DFT results

Formula & Space group & Case & Theory & Remark & Result \\
\hline
monoclinic lead tin magnesium sulfide (Pb$_{3}$Sn$_{2}$MgS$_{6}$) & #12 & - & PBEsol & - & shear modulus (Hill average) 29.27 GPa; Young's modulus (Hill average) 75.33 GPa; Poisson's ratio (Hill average) 0.287; longitudinal speed of sound in a polycrystal 3.953 km/s; transverse speed of sound in a polycrystal 2.161 km/s; elastic Debye temperature 249.6 K \\
tetragonal barium lanthanum oxide (Ba$_{3}$LaO$_{4}$) & #139 & - & r²SCAN & metallic, and in good metals electrons carry most of the heat & bulk over shear modulus 2.12; longitudinal sound speed 4.69 km/s; transverse sound speed 2.52 km/s; mean sound speed 2.82 km/s; Debye temperature 309 K; minimum lattice thermal conductivity 0.73 W/(m K) \\
rhombohedral Ru$_{3}$PtGa$_{4}$ intermetallic & #166 & - & PBEsol & - & volume 13.6 Å³/atom \\
InGa3Sn & P-1 & - & r²SCAN & - & volume 22.1 Å³/atom \\
TaBSe & R-3m & sheet, 1 layer & rVV10 & - & cleavage energy 0.54 J/m2 \\
orthorhombic rubidium copper vanadium telluride (RbCu$_{2}$VTe$_{4}$) & #40 & - & HSE06 & - & calculated band gap 1.19 eV \\
(0001)-oriented trigonal Ho$_{2}$CF$_{2}$ surface & #164 & terminated by F over Ho & r²SCAN & 4f levels left out & tensile surface stress averaged over directions 2.5 N/m \\
tetragonal ordered Si$_{0.5}$Ge$_{0.5}$ & #119 & - & r²SCAN & - & lattice constant a 4.940 Å; lattice constant c 2.769 Å; density 4.950 g/cm³; mean distance to the nearest neighbour 2.565 Å \\
trigonal BaCaAu$_{2}$Zn$_{2}$ intermetallic & #164 & - & r²SCAN & - & shear modulus 12.3 GPa; Young's modulus 34.1 GPa; Poisson ratio 0.39; density 7.89 g/cm³; hydrostatic bulk modulus 46.1 GPa; universal anisotropy index 0.42 \\
tetragonal Dy$_{2}$Pd$_{2}$Cd intermetallic & #127 & - & r²SCAN & - & volume 21.6 Å³/atom \\
zircon-type ScAsO4 & I41/amd & interstitial O, in the growth that favours it most & r2SCAN with HSE06 band edges & further charges may be stable & formation energy with Fermi level at valence band top (charge +1) 2.17 eV; formation energy with Fermi level at valence band top (charge 0) 3.64 eV; formation energy with Fermi level at valence band top (charge -1) 6.50 eV \\
hexagonal VCo$_{7}$ intermetallic & #187 & - & r²SCAN & - & mean Bader charge (V) 1.05 e; mean Bader charge (Co) -0.15 e \\
orthorhombic rubidium arsenide (RbAs) & #19 & - & HSE06 & - & calculated band gap 1.29 eV \\
orthorhombic magnesium niobium oxide (MgNb$_{2}$O$_{4}$) & #57 & (011) face, terminated by half a plane of Nb over 2 O, MgNb, 2 O and Nb & r²SCAN & - & tensile surface stress averaged over directions 1.7 N/m \\
RbY2BiAl2Ti2O12 & Cm, monoclinic & - & at 0 K, r2SCAN & - & largest clamped Pockels coefficient r 19.87 pm/V; clamped n³r in the best direction 232.3 pm/V; largest clamped n³r over the permittivity along the field 5.93 pm/V \\
tetragonal MnCo$_{2}$Ga$_{3}$ intermetallic & #123 & - & r²SCAN & - & elastic constant C13 129.3 GPa; elastic constant C33 165.7 GPa; elastic constant C44 106.7 GPa; largest spin moment on one atom 3.325 μB; Poisson's ratio (Hill average) 0.300; longitudinal speed of sound in a polycrystal 5.318 km/s \\
rhombohedral barium zirconate (BaZrO$_{3}$) & #167 & V$_{Zr}$ & r2SCAN with HSE06 band edges & - & unpaired electrons (charge +3) 1; unpaired electrons (charge +2) 0.00; unpaired electrons (charge +1) 1; unpaired electrons (charge 0) 0.00; unpaired electrons (charge -4) 0.00 \\
ScPd2Ni & P4/mmm & neutral Pd-on-Ni antisite, 32-atom cell & PBEsol & doubtful & net spin moment of the cell 1.962 μB \\
Cu2HgGeTe2S2 & Fmm2 & electrons & r2SCAN + SOC & The undoped crystal's own electrons and holes change the coefficient by 10 μV/K or more up to 10¹⁹ per cm³ at 300 K, up to 10¹⁹ at 600 K and up to 10²⁰ at 900 K, and the second set's often at heavier doping and lower temperature too. Those values hang on the overlap, and on giving electrons and holes the same relaxation time. r2SCAN can close a real gap. HSE06 gives these bands a gap of 0.40 eV & Seebeck coefficient at 300 K (doping 1e+18 per cm³) -18 μV/K; Seebeck coefficient at 300 K (doping 1e+19 per cm³) -39 μV/K; Seebeck coefficient at 300 K (doping 1e+20 per cm³) -44 μV/K \\
tetragonal Zr$_{4}$NiPd intermetallic & #124 & - & r²SCAN & - & field gradient Vzz (Zr) -7.07 ×10²¹ V/m²; field gradient's asymmetry (Zr) 0.78; quadrupole coupling size (Zr) 30.1 MHz; highest NQR line (Zr) 8.24 MHz; field gradient Vzz (Ni) 1.85 ×10²¹ V/m²; field gradient's asymmetry (Ni) 0.00 \\
MoPt2Si3 on CdZnTe2(110) & - & - & r2SCAN with HSE06 band edges & this method failed its lab check & electron barrier 0.70 eV; hole barrier 0.77 eV \\
Sc3MoO6 & R-3 & - & r²SCAN & - & net magnetic moment 0.00 μB/atom \\
F-43m SiC(110) on F-43m BP(110) & - & - & r2SCAN+rVV10 with HSE06 band edges & - & valence offset (film less substrate) -1.66 eV \\
trigonal Ca$_{3}$SeS$_{2}$ & #164 & S$_{Se}$, at the defect's most favorable μ limit & r2SCAN with HSE06 band edges & - & formation energy with Fermi level at valence band top (charge 0) -0.05 eV \\
HfTi2C3 & P-3m1 & - & r²SCAN & - & mean Bader basin volume (Hf) 10.7 Å³; mean Bader basin volume (Ti) 8.0 Å³; mean Bader basin volume (C) 13.0 Å³ \\
tetragonal NbRu$_{2}$Zn intermetallic & #123 & - & r²SCAN & - & interband ε2 (3 eV) 27; interband ε2 (5 eV) 13 \\
monoclinic cadmium beryllium selenide (CdBeSe$_{2}$) & #8 & T = 300 K & r²SCAN & - & frequency below which heat is carried (50%) 33 cm-1; frequency below which heat is carried (90%) 104 cm-1 \\
cubic francium sodium cerium iodide (Fr$_{2}$NaCeI$_{6}$) & #225 & - & r2SCAN+U & - & highest NQR line (I) 52.6 MHz \\
tetragonal SrLa$_{2}$Pd$_{2}$ intermetallic & #127 & - & r²SCAN & - & shear modulus 7.4 GPa; Young's modulus 21.1 GPa; Poisson ratio 0.43; density 6.77 g/cm³; hydrostatic bulk modulus 49.6 GPa; universal anisotropy index 7.2 \\
TlRbLi2TeSe & Pmm2 & 3 + 3 superlattice & r²SCAN & - & mean electron effective mass 0.46 m_e \\
trigonal CsCrGe$_{2}$Cl$_{8}$ & #147 & - & r2SCAN+U+rVV10 & - & electron mass (in the ab plane) 2.4 m_e \\
tetragonal scandium ruthenium germanide (Sc$_{2}$RuGe) & #123 & - & r²SCAN & - & interband ε2 (0.5 eV) 24; interband ε2 (0.75 eV) 29; interband ε2 (1 eV) 29; interband ε2 (1.25 eV) 31; interband ε2 (1.5 eV) 26; interband ε2 (2 eV) 19 \\